Simulation summary

Ge5La5Si2 (space group No. 12); r2SCAN meta-GGA; ε′(633 nm): 2.5; imaginary dielectric function ε_2(633 nm): 22
CaInSb (space group No. 139); r2SCAN+rVV10; ε′(633 nm): -7.7; imaginary dielectric function ε_2(633 nm): 25
Ag7Mg3Zn2 (space group No. 139); r2SCAN meta-GGA; ε′(633 nm): -12; imaginary dielectric function ε_2(633 nm): 6.2
beta-BW; r2SCAN meta-GGA; ε′(633 nm): -8.5; imaginary dielectric function ε_2(633 nm): 26
Ir4ScY3 (space group No. 123); r2SCAN meta-GGA; ε′(633 nm): -9.5; imaginary dielectric function ε_2(633 nm): 11
LaNiSn2Zn (space group No. 129); r2SCAN meta-GGA; ε′(633 nm): 0.90; imaginary dielectric function ε_2(633 nm): 20